Task: estimate the DD-RSH-CAM result for As on Se's site in TeSe5 in C2 (site 2b at 0 0.95 0.5).
Answer: (+/-) CTL above the VBM 0.54 eV and (+/-) CTL below the CBM 0.81 eV

Q: What does HSE06 give for a F-for-Se substitution in hexagonal CuGeSe7Y3 in No. 173 (Wyckoff position 6c at (0.11, 0.26, 0.45))?
A: The (+/-) CTL above the VBM is 1.75 eV and the (+/-) CTL below the CBM is 0.31 eV.

Task: estimate the r2SCAN+rVV10 with HSE06 band edges result for a Ca-for-La substitution in rock-salt LaP.
Answer: (0/-) CTL above the VBM 0.00 eV and (0/-) CTL below the CBM 0.12 eV

Task: estimate the PBE0 result for the N–Al complex (N_{O}–Al_{Si}) in α-quartz O2Si in No. 154.
Answer: (+/0) CTL above the VBM 1.90 eV, (0/-) CTL above the VBM 3.50 eV and (-/2-) CTL above the VBM 6.01 eV

Task: estimate the r2SCAN with HSE06 band edges result for Br on S's site in pyrite-type RuS2 in Pa-3 (remark: further charges may be stable).
Answer: (+/0) CTL above the VBM 1.57 eV and (+/0) CTL below the CBM 0.17 eV

Task: estimate the HSE06 result for a Eu-for-Tm substitution in monoclinic BClO7Tm4 in No. 14 (site multiplicity 4, Wyckoff letter e, coordinates 0.32 0.61 0.78) (remark: 4f levels left out).
Answer: (+/0) CTL above the VBM 0.25 eV, (+/0) CTL below the CBM 6.28 eV, (0/-) CTL above the VBM 3.85 eV, (0/-) CTL below the CBM 2.68 eV, (-/2-) CTL above the VBM 6.20 eV and (-/2-) CTL below the CBM 0.34 eV

Q: What does HSE06 give for the F–B complex (F_{i}–B_{Ga}) in wurtzite GaN in No. 186 (remark: B_Ga–F_i can rearrange into a lower defect)?
A: The (0/-) CTL above the VBM is 1.83 eV and the (0/-) CTL below the CBM is 1.37 eV.

Task: estimate the HSE06 result for O on P's site in orthorhombic SiP2 in Pbam (site 4g at 0.17 0.3 0).
Answer: (+/0) CTL above the VBM 1.11 eV, (+/0) CTL below the CBM 0.77 eV, (0/-) CTL above the VBM 1.52 eV and (0/-) CTL below the CBM 0.36 eV

Task: estimate the HSE06 result for antisite Cd on the Se sublattice in orthorhombic BeCdSe2 in No. 33 (Wyckoff position 4a (0.05, 0.6, 0.66)).
Answer: (2+/+) CTL above the VBM 1.69 eV, (2+/+) CTL below the CBM 1.13 eV, (+/0) CTL above the VBM 1.97 eV, (+/0) CTL below the CBM 0.84 eV, (0/-) CTL above the VBM 2.58 eV and (0/-) CTL below the CBM 0.24 eV

Task: estimate the HSE06 result for a C-for-Sb substitution in half-Heusler NiSbSc.
Answer: (0/-) CTL above the VBM 0.02 eV and (0/-) CTL below the CBM 0.37 eV

Task: estimate the HSE06 result for a Nb-for-Ti substitution in monoclinic Hf2S6Ti in No. 12.
Answer: (+/0) CTL above the VBM 0.89 eV, (+/0) CTL below the CBM 0.42 eV, (0/-) CTL above the VBM 1.20 eV and (0/-) CTL below the CBM 0.11 eV

Q: What does DD-RSH-CAM give for the H interstitial in orthorhombic CsF4Sb in No. 55?
A: The (+/-) CTL above the VBM is 4.85 eV and the (+/-) CTL below the CBM is 3.26 eV.